When TaN [I41md] (at 600 K) is calculated with r²SCAN, the lattice thermal conductivity within one 100 nm grain (a) is 68 W/(m K), the lattice thermal conductivity within one 100 nm grain (b) is 68 W/(m K) and the lattice thermal conductivity within one 100 nm grain (c) is 36 W/(m K).
When Ba6RhAu [C2/m] is calculated with r2SCAN+rVV10, the elastic constant (C46) is -1.2 GPa.
We ran r²SCAN on Fe3Rh (101) [I4/mmm] and found that its surface energy is 2.5 J/m2.
We ran r²SCAN on BaHfP2 [R-3m] and found that its states at Fermi level with spin-orbit coupling is 0.12 per eV per atom.
We ran r²SCAN on NbCo4Ga [F-43m] and found that its plasma frequency is 2.64 eV, its rms Fermi velocity is 1.95 ×10⁵ m/s, its resistivity times mean free path is 14.5 ×10⁻¹⁶ Ω m² and its spin polarisation of current is -63 %.
When a Li_Zn center in ZnSnF6 [R-3] (in the growth that favours it most) is calculated with r2SCAN with HSE06 band edges (remark: further charges may be stable), the formation energy with Fermi level in mid gap is 0.11 eV.
When mobile holes (h⁺) in pirquitasite (Ag2ZnSnS4) [I-4] is calculated with r2SCAN + SOC (remark: The undoped crystal's own electrons and holes change the coefficient by 10 μV/K or more up to 10¹⁸ per cm³ at 900 K, and the second set's often at heavier doping and lower temperature too. Those values hang on the gap, and on giving electrons and holes the same relaxation time. r2SCAN usually makes a gap too narrow. HSE06 gives these bands a gap of 1.63 eV), the highest power factor over relaxation time (with a coefficient of at least 100 microvolt per K, 300 K) is 11 ×10¹⁰ W/(m K² s).
We ran PBEsol+SOC on Co7Al [Fm-3m] (+1.5% uniaxial strain along [001]) and found that its density of states within about 0.2 eV of the Fermi level is 1.398 states/eV per atom, its largest spin moment on one atom is 1.581 μB and its largest orbital moment on one atom, in size is 0.080 μB.
When Ti5S4Se6 [Cm] (Cm order with 50% unlike pairs) is calculated with TM, the density of states within about 0.4 eV of the Fermi level is 0.298 states/eV per atom.
We ran r²SCAN on CaCu2Ga2 [P4/nmm] and found that its electrons per atom (filled shells, Cu 3d) is 9.7, its band centre from the Fermi level (filled shells, Cu 3d) is -3.34 eV, its electrons per atom (filled shells, Ga 4s) is 1.4, its band centre from the Fermi level (filled shells, Ga 4s) is -6.34 eV, its electrons per atom (filled shells, Ga 4p) is 2.7 and its band centre from the Fermi level (filled shells, Ga 4p) is -2.62 eV.
When La2ScCrS6 [P21/c] is calculated with r²SCAN, the elastic constant (C44) is 52.4 GPa, the elastic constant (C55) is 36.2 GPa, the elastic constant (C66) is 48.4 GPa, the elastic constant (C15) is 0.4 GPa, the elastic constant (C25) is -0.2 GPa and the elastic constant (C35) is -0.9 GPa.
We ran r²SCAN on CaZn3Al4 [P4/mmm] and found that its absorption of a small sphere in water (400 to 700 nm) is 8.6 μm²/μm³ and its absorption of a small sphere in water (700 to 1350 nm) is 6.2 μm²/μm³.
When Zr2TaRu6In3 [Cmmm] is calculated with HSE06, the volume is 16 Å³/atom.
When Er2(CO3)3 [I213] is calculated with r²SCAN, the electrons per atom (filled shells, Er 5d) is 1.1, the band centre from the valence band top (filled shells, Er 5d) is -3.04 eV, the electrons per atom (filled shells, C 2p) is 1.4, the band centre from the valence band top (filled shells, C 2p) is -5.23 eV, the electrons per atom (filled shells, O 2p) is 4.7 and the band centre from the valence band top (filled shells, O 2p) is -2.51 eV.
When Bi6CrO12 [R-3] is calculated with r²SCAN, the volume is 15 Å³/atom.
We ran r²SCAN on V4SnSiC2 [P-6m2] and found that its plasma frequency is 3.43 eV, its rms Fermi velocity is 2.97 ×10⁵ m/s, its resistivity times mean free path is 14.4 ×10⁻¹⁶ Ω m², its lowest plasma frequency is 2.19 eV, its highest plasma frequency is 3.91 eV and its resistivity times mean free path along best axis is 11.2 ×10⁻¹⁶ Ω m².
We ran r²SCAN on Sm3Ni6Sb5 [P-6] (remark: 4f levels left out) and found that its computed band gap is 0.0 eV.
When ThSb [Fm-3m] is calculated with r2SCAN+rVV10, the electrons per atom (filled shells, Th 6d) is 2.8, the electrons per atom (filled shells, Th 5f) is 0.5, the band centre from the Fermi level (filled shells, Th 5f) is -1.65 eV, the electrons per atom (filled shells, Sb 5s) is 1.4, the band centre from the Fermi level (filled shells, Sb 5s) is -9.72 eV and the electrons per atom (filled shells, Sb 5p) is 3.6.
When mobile holes (h⁺) in Ag6SiO4(SO4) [I41/amd] is calculated with r2SCAN + SOC (remark: The undoped crystal's own electrons and holes change the coefficient by 10 μV/K or more up to 10¹⁹ per cm³ at 300 K, up to 10²⁰ at 600 K and up to 10²⁰ at 900 K, and the second set's often at heavier doping and lower temperature too. Those values, of which some even have their sign reversed, hang on the gap, and on giving electrons and holes the same relaxation time. r2SCAN usually makes a gap too narrow. HSE06 gives these bands a gap of 0.90 eV), the Seebeck coefficient at 600 K (doping 1e+18 per cm³) is -72 μV/K, the Seebeck coefficient at 600 K (doping 1e+19 per cm³) is -40 μV/K, the Seebeck coefficient at 600 K (doping 1e+20 per cm³) is 150 μV/K and the Seebeck coefficient at 600 K (doping 1e+21 per cm³) is 56 μV/K.
We ran r2SCAN + SOC on holes in PbTeO3 [P41] and found that its Seebeck coefficient at 300 K (doping 1e+18 per cm³) is 711 μV/K, its Seebeck coefficient at 300 K (doping 1e+19 per cm³) is 513 μV/K, its Seebeck coefficient at 300 K (doping 1e+20 per cm³) is 318 μV/K and its Seebeck coefficient at 300 K (doping 1e+21 per cm³) is 146 μV/K.
We ran r²SCAN on Ag4ZnIn [C2/m] and found that its states at the Fermi level is 0.22 per eV per atom.
When Zr2Ir5Al [Pbam] is calculated with r²SCAN, the nearest neighbours (Ir–Al) is 2.61 Å and the nearest neighbours (Zr–Ir) is 2.74 Å.
We ran r²SCAN on NdMnB4 [Pbam] (remark: metallic, and in good metals electrons carry most of the heat) and found that its bulk over shear modulus is 1.01, its longitudinal sound speed is 7.85 km/s, its transverse sound speed is 5.12 km/s, its mean sound speed is 5.61 km/s, its Debye temperature is 764 K and its minimum lattice thermal conductivity is 2.1 W/(m K).
When CsAgCl3 [I4/mmm] is calculated with r2SCAN+rVV10, the electrons per atom (filled shells, Cs 5p) is 6.0, the band centre from the Fermi level (filled shells, Cs 5p) is -6.73 eV, the electrons per atom (filled shells, Ag 4d) is 9.5, the band centre from the Fermi level (filled shells, Ag 4d) is -3.65 eV, the electrons per atom (filled shells, Cl 3p) is 5.6 and the band centre from the Fermi level (filled shells, Cl 3p) is -2.34 eV.
We ran r2SCAN+rVV10 on Ba2InSb2 [Cmc21] and found that its states at the Fermi level is 0.31 per eV per atom.
When Cr2TiSe4 [Cm] is calculated with r²SCAN, the density is 5.46 g/cm³, the energy above competing phases is 17 meV/atom, the cohesive energy is 4.10 eV/atom and the states at Fermi level is 0.25 per eV per atom.
We ran r2SCAN+D4 on a Se_F center (site 5 of 6) in AuAs2F12 [P-1] (1 in 24) and found that its density of states within about 0.4 eV of the Fermi level is 0.142 states/eV per atom.
When BaAu2AlSe4 [I222] is calculated with r2SCAN+rVV10, the resistivity times mean free path along worst axis is 47.7 ×10⁻¹⁶ Ω m².
We ran r²SCAN on KPt5 [P6/mmm] and found that its mean Bader charge (K) is 0.76 e and its mean Bader charge (Pt) is -0.15 e.
We ran r²SCAN on Ti4Co4Si7 [I4/mmm] and found that its volume is 13 Å³/atom.
When TlHoSe2 [R-3m] is calculated with r2SCAN + SOC, the undoped Seebeck coefficient (900 K) is 377 μV/K.
We ran r²SCAN on Sr3ZnIn [Cmcm] and found that its states at the Fermi level per eV per atom of its element (Sr 4d) is 0.58, its states at the Fermi level per eV per atom of its element (Zn 3d) is 0.007, its states at the Fermi level per eV per atom of its element (In 5s) is 0.020 and its states at the Fermi level per eV per atom of its element (In 5p) is 1.00.